Q: What does r²SCAN+rVV10 give for CaAuSb [P63mc]?
A: The total spin moment is 0.00 μB per formula unit.

Q: What does r²SCAN give for YRuB2 [Pnma, No. 62]?
A: The total spin moment is 0.00 μB per formula unit.

Task: estimate the r²SCAN+rVV10 result for Bi8Mo7Se14S12 [P3, No. 143].
Answer: total spin moment 0.00 μB per formula unit

Q: What does r²SCAN give for W3Pt [Pm-3n, No. 223]?
A: The total spin moment is 0.00 μB per formula unit.